Simulation summary

Ge2Rh9Sn3Y3 in P-62m, hexagonal; DFT (r2SCAN); real part of the dielectric function at 633 nm: -0.96; optical dielectric constant (imaginary part, 633 nm): 21
ordered InSb0.75P0.25 in Pmm2, orthorhombic; r²SCAN+rVV10; N(EF) with SOC: 0.001 per eV per atom
VMoZn4 in F-43m; DFT (r2SCAN); 450 nm reflectance: 57 %; 550 nm reflectance: 60 %; 633 nm reflectance: 54 %; 650 nm reflectance: 53 %
In2Se in I4_1/amd, tetragonal; r²SCAN+rVV10; imaginary dielectric function ε2 (interband only) at 0.5 eV: 31; imaginary dielectric function ε2 (interband only) at 0.75 eV: 20; imaginary dielectric function ε2 (interband only) at 1 eV: 17; imaginary dielectric function ε2 (interband only) at 1.25 eV: 20; imaginary dielectric function ε2 (interband only) at 1.5 eV: 26; imaginary dielectric function ε2 (interband only) at 2 eV: 23